Computed values

MoO4Sr in Cmcm, conduction electrons by HSE06 + spin-orbit coupling => Seebeck coefficient at 900 K (doping 1e+18 per cm³) -696 μV/K, Seebeck coefficient at 900 K (doping 1e+19 per cm³) -498 μV/K, Seebeck coefficient at 900 K (doping 1e+20 per cm³) -302 μV/K, Seebeck coefficient at 900 K (doping 1e+21 per cm³) -129 μV/K
S6Sc3Y in P21/m, conduction electrons by r2SCAN + spin-orbit coupling (remark: The undoped crystal's own electrons and holes change the coefficient by 10 μV/K or more up to 10¹⁸ per cm³ at 900 K, and the second set's often at heavier doping and lower temperature too. Those values hang on the gap, and on giving electrons and holes the same relaxation time. r2SCAN usually makes a gap too narrow. HSE06 gives these bands a gap of 1.55 eV) => Seebeck coefficient at 900 K (doping 1e+18 per cm³) -563 μV/K, Seebeck coefficient at 900 K (doping 1e+19 per cm³) -422 μV/K, Seebeck coefficient at 900 K (doping 1e+20 per cm³) -228 μV/K, Seebeck coefficient at 900 K (doping 1e+21 per cm³) -63 μV/K